Calculated properties

| Formula | Space group | Functional | V_AFQMC [Å^3/atom] | Volume correction ΔV/V from AFQMC [%] | AFQMC bulk modulus [GPa] |
|---|---|---|---|---|---|
| GaAlO3 | R3c, no. 161 | AFQMC on the volume (with the RPA's size correction) | 9.10 | 0.7 | 242 |